DFT results

Compound	Symmetry	Functional	Remark	Result
L12 Mn₃Ge	Pm3̄m, no. 221	LAK	doubtful	unit-cell volume 63.91 Å³; number of atoms in the cell 4
Zn₇S₃Te₄	Imm2, no. 44	DFT-r2SCAN	-	unit cell volume 683.7 Å³; number of formula units Z 2; volume per atom 24.42 Å³